First-principles data

Within HSE12s, MgScInAl in Pmmm, #47 is found to have a cell volume of 81.26 Å³, a number of atoms in the cell of 4 and a volume per atom of 20.32 Å³.
Within rVV10, C10HgMn2O10 in P-1 is found to have a volume of the conventional unit cell (23 atoms) of 351.4 Å³ and a volume per atom of 15.28 Å³.
SrPbBrCl3 in Pmm2 was studied in DFT-PBEsol, where its cell volume V (Z = 1) equals 172.7 Å³ and its volume per atom equals 28.78 Å³.
BiSbTe$_4$ in C2/m, #12 was studied in DFT-PBEsol, where its cell volume V equals 375.8 Å³ and its number of formula units Z equals 2.
K$_2$FeF$_5$ in Pnma, #62 was studied in r2SCAN+U, where its conventional cell volume equals 477.8 Å³ and its number of atoms in the cell equals 32.
Within r2SCAN+rVV10, CsAsO$_2$ in Ima2, #46 is found to have a conventional cell volume of 381.0 Å³ and a number of atoms in the cell of 16.
Cd2SnO4 in Fd-3m was studied in SevenNet-l3i5 (machine-learned potential), where its unit cell volume equals 812.3 Å³ and its number of atoms in the cell equals 56.
Sr2HfAlO6 in Fm-3m was studied in DFT (LDA), where its cell volume V (40 atoms) equals 470.3 Å³ and its volume per atom equals 11.76 Å³.
Within HSEsol, CuY$_3$N in Pm$\bar{3}$m, #221 is found to have a volume of the conventional unit cell (Z = 1) of 104.1 Å³.
ZnTe in P63mc was studied in DFT (LDA), where its unit cell volume (Z = 6) equals 332.9 Å³ and its volume per atom equals 27.74 Å³.
GaAlN$_2$ in R3m, #160 was studied in PET-MAD-S 1.6 (machine-learned potential), where its unit cell volume (hexagonal axes) equals 131.0 Å³, its number of formula units Z equals 3 and its volume per atom equals 10.91 Å³.
Tl$_2$CaF$_4$ in I4/mmm, #139 was studied in DFT (r2SCAN), where its cell volume equals 268.0 Å³ and its number of formula units Z equals 2.
Within DFT-PBEsol, SrLiSn in P-6m2 is found to have a cell volume (Z = 1) of 82.61 Å³ and a volume per atom of 27.54 Å³.
Sc$_5$Ge$_2$Se$_2$ in Cmce, #64 was studied in DFT (r2SCAN), where its unit cell volume equals 712.1 Å³ and its number of formula units Z equals 4.
CsCaClI$_2$ in P4/mmm, #123 was studied in MACE-MPA-0 (machine-learned potential), where its unit cell volume (5 atoms) equals 215.1 Å³.
Within DFT-PBEsol, InF$_3$ in R$\bar{3}$m, #166 is found to have a cell volume V (hexagonal axes) of 213.7 Å³ and a number of atoms in the cell of 12.
Within optB88-vdW, MoNi in Pmma, #51 is found to have a cell volume (4 atoms) of 52.63 Å³.
Pb2(CO3)Br2 in P4/mbm was studied in DFT (r2SCAN), where its unit cell volume equals 641.0 Å³ and its number of formula units Z equals 4.
Within DFT (r2SCAN), Gd$_2$FeH$_6$ in Fm$\bar{3}$m, #225 is found to have a cell volume V (36 atoms) of 343.4 Å³.
Within DFT (r2SCAN), La3AlGa4SnO14 in P3 is found to have a unit cell volume (23 atoms) of 305.3 Å³.
Ca$_3$In$_2$P$_4$ in Pnnm, #58 was studied in DFT (r2SCAN), where its cell volume equals 431.8 Å³ and its number of atoms in the cell equals 18.
Within DFT-PBEsol, CuGaW$_2$O$_8$ in P2, #3 is found to have a cell volume of 128.1 Å³ and a number of atoms in the cell of 12.
Within hybrid DFT (HSE06), La$_2$PtAg$_3$ in Pmm2, #25 is found to have a unit cell volume (Z = 1) of 147.6 Å³.
CuReO$_4$ in I4$_1$cd, #110 was studied in DFT-PBEsol, where its unit cell volume (96 atoms) equals 1425 Å³.